{"formula": "monoclinic Cu2Li2F5", "sg": "P21/m", "xc": "DFT-r2SCAN", "E_f [eV atom⁻¹]": -2.25}
{"formula": "Sc2O2ClBr", "sg": "Pmm2", "case": "sheet, 1 layer", "xc": "r²SCAN+D3(BJ)", "energy of cleavage [J m-2]": 0.23}
{"formula": "MgZnO2", "sg": "Cm", "xc": "PBEsol+D3", "effective mass of electrons [mₑ]": 0.26}
{"formula": "Na2LaSbS4", "sg": "Imma", "xc": "DFT-r2SCAN", "electron effective mass me* along the a direction [mₑ]": 0.21, "electron effective mass along c [mₑ]": 0.74, "conduction-band effective mass along b [mₑ]": 0.87}
{"formula": "orthorhombic MnPd5", "sg": "Cmmm", "xc": "PET-OMat-S (machine-learned potential)", "E_f [eV atom⁻¹]": -0.18}
{"formula": "BaTe4O9", "sg": "C2/c", "case": "Ba vacancy", "xc": "DFT-HSE06", "ε(0/-2) − Ev [eV]": 1.13, "Ec − ε(0/-2) [eV]": 3.17}
{"formula": "tetragonal SnGa2Ta5", "sg": "I4/mcm", "xc": "DFT-r2SCAN", "DOS(EF) (with SOC) [per eV per atom]": 0.46}
{"formula": "orthorhombic GaAu2Sr6", "sg": "Fmmm", "xc": "r²SCAN+rVV10", "unscreened plasma energy of the conduction electrons [eV]": 2.84, "minimum Drude plasma frequency over polarization directions [eV]": 2.36, "lowest bulk plasmon energy [eV]": 8.99, "quasi-static Q_LSPR (−ε1/ε2) at 633 nm": 0.76, "solar absorptance αs (opaque) [%]": 37, "fraction of daylight transmitted by a 10-nm-thick film [%]": 48}
{"formula": "tetragonal URaRbO4", "sg": "I4mm", "xc": "DFT-HSE06", "calculated VBM–CBM gap [eV]": 3.67}
{"formula": "tetragonal CuCm2O4", "sg": "I4/mmm", "xc": "DFT-HSE06", "calculated VBM–CBM gap [eV]": 1.49}
{"formula": "Zn2PS4", "sg": "I-42m", "xc": "PET-OMat-S (machine-learned potential)", "remark": "without LO-TO splitting", "maximum zone-center phonon frequency (no LO-TO splitting) [cm⁻¹]": 351}
{"formula": "zinc-blende InAs", "sg": "F-43m", "case": "interstitial Fe, in the growth that favours it most", "xc": "r²SCAN+rVV10 with HSE06 band edges", "remark": "further charges may be stable", "defect formation energy of the +3 charge state for EF at the valence band edge [eV]": 1.44, "defect formation energy of the +2 charge state for EF at the valence band edge [eV]": 1.13, "defect formation energy of the +1 charge state for EF at the valence band edge [eV]": 1.54}
{"formula": "MgCuIn2", "sg": "Cmcm", "xc": "DFT-r2SCAN", "interband imaginary permittivity ε″ at 0.5 eV": 35, "interband imaginary permittivity ε″ at 0.75 eV": 46, "interband imaginary permittivity ε″ at 1 eV": 52, "interband imaginary permittivity ε″ at 1.25 eV": 43, "interband imaginary permittivity ε″ at 1.5 eV": 47, "interband imaginary permittivity ε″ at 2 eV": 32}
{"formula": "film of GaGeTe(0001) (R-3m) on Bi2Se3(0001) (R-3m)", "xc": "r²SCAN+rVV10", "W_sep [J m-2]": 0.28, "shortest nearest-neighbor distance across the interface [Å]": 3.83}
{"formula": "tetragonal Co5MnHf2B2", "sg": "P4/mbm", "xc": "DFT-r2SCAN", "remark": "the magnetic order is undecided", "largest atomic magnetic moment [μ_B]": 3.50, "magnetisation μ0M [T]": 0.56, "Fermi-level spin polarization magnitude [%]": 56, "energy change from FM to the most stable non-FM ordering [meV per magnetic atom]": 3}
{"formula": "tetragonal TaMnMgO6", "sg": "P42nm", "xc": "r²SCAN+U", "Mn 3d partial density of states at the Fermi level per eV per Mn atom": 0.18, "Ta 5d partial density of states at the Fermi level per eV per Ta atom": 0.023, "O 2p partial density of states at the Fermi level per eV per O atom": 0.45}
{"formula": "orthorhombic Ir2Rh3Nb3", "sg": "Pmmm", "xc": "DFT-r2SCAN", "DOS(EF) (with SOC) [per eV per atom]": 0.77, "cohesive energy with SOC [eV atom⁻¹]": 6.51}
{"formula": "monoclinic RuCa2Si2", "sg": "C2/m", "xc": "DFT-r2SCAN", "remark": "metallic, and in good metals electrons carry most of the heat", "ratio of bulk to shear moduli (K/G)": 1.45, "longitudinal sound velocity vL [km/s]": 5.74, "transverse speed of sound [km/s]": 3.44, "Debye sound velocity vD [km/s]": 3.81, "Debye temperature [K]": 412, "κph,min [W/m·K]": 0.93}
{"formula": "rhombohedral HgBi3Ba4O12", "sg": "R-3", "xc": "r²SCAN+rVV10", "E_f [eV atom⁻¹]": -1.95}
{"formula": "tetragonal Pt2DyGe2", "sg": "P4/nmm", "xc": "DFT-r2SCAN", "Dy 5d partial density of states at the Fermi level per eV per Dy atom": 0.73, "Pt 5d partial density of states at the Fermi level per eV per Pt atom": 0.38, "Ge 4s partial density of states at the Fermi level per eV per Ge atom": 0.088, "Ge 4p partial density of states at the Fermi level per eV per Ge atom": 0.35}
{"formula": "monoclinic TaSrF7", "sg": "P21/m", "case": "electrons in the conduction band", "xc": "HSE06+SOC", "remark": "The electrons are so heavy that they may hop rather than move in bands, which the calculation assumes", "max. power factor/τ (T = 300 K) [×10¹⁰ W/(m K² s)]": 4.4, "max. power factor/τ (T = 600 K) [×10¹⁰ W/(m K² s)]": 3.3, "max. power factor/τ (T = 900 K) [×10¹⁰ W/(m K² s)]": 2.5}
{"formula": "tetragonal Sr-122 (SrFe2As2)", "sg": "I4/mmm", "xc": "LAK", "E_f [eV atom⁻¹]": -0.53}
{"formula": "rhombohedral Zn2Au4LaMg", "sg": "R-3m", "xc": "DFT-r2SCAN", "unit cell dimension a [Å]": 4.481, "c lattice constant [Å]": 26.96, "density [g/cm3]": 11.49, "mean NN distance [Å]": 2.769, "minimum atomic pair distance r_min [Å]": 2.708}
{"formula": "monoclinic Bi4O9B2", "sg": "P21/c", "xc": "r²SCAN+D3", "unit cell dimension a [Å]": 11.099, "unit-cell parameter b [Å]": 6.585, "c lattice constant [Å]": 11.044, "β angle [°]": 90.96}
{"formula": "monoclinic RuS2O8", "sg": "C2/m", "xc": "r²SCAN+rVV10", "largest spin magnetic moment in an atom-centered sphere [μ_B]": 1.10}
{"formula": "orthorhombic bismuth telluride (Bi2Te3)", "sg": "Pnma", "case": "(100) face", "xc": "r²SCAN+rVV10", "specific surface energy [J m-2]": 0.20}
{"formula": "hexagonal Ga2Rh3Ca", "sg": "P6/mmm", "xc": "DFT-r2SCAN", "DOS near EF (about ±0.4 eV) [states/eV per atom]": 0.534}
{"formula": "amorphous B74Si17O9 at 2.063 g/cm³", "xc": "r²SCAN+rVV10", "remark": "a learned potential made the glass", "amorphous limit of thermal conductivity (Cahill–Pohl) at 300 K [W/m·K]": 1.5, "Cahill-Pohl lower limit to the thermal conductivity at high T [W/m·K]": 2.3, "longitudinal sound speed cL [km/s]": 9.37, "shear wave velocity [km/s]": 5.69}
{"formula": "monoclinic Ni2Ag2TeO6", "sg": "C2/m", "xc": "r²SCAN+U", "band gap pressure coefficient [meV/GPa]": 22.6, "calculated derivative of the band gap with respect to ln V [eV]": -2.46, "calculated direct band gap deformation potential ∂Eg,dir/∂ln V [eV]": -3.06, "fractional change in magnetic moment per fractional change in volume": 0.04, "bulk modulus [GPa]": 109}
{"formula": "triclinic Pt3Ni4V2", "sg": "P-1", "xc": "DFT-r2SCAN", "μ_V [μ_B]": -0.09}
{"formula": "tetragonal Co3W", "sg": "I4/mmm", "xc": "DFT-r2SCAN", "W 5d partial density of states at the Fermi level per eV per W atom": 0.36, "Co 3d partial density of states at the Fermi level per eV per Co atom": 0.51}
{"formula": "monoclinic AgLi2F5", "sg": "C2/m", "xc": "DFT-r2SCAN", "E_f [eV atom⁻¹]": -2.10}